RbCaRhH6 in F-43m; r²SCAN; Raman scattering efficiency of the strongest peak in the 1800–2800 cm⁻¹ range: 125.3 10⁻⁹ per cm and steradian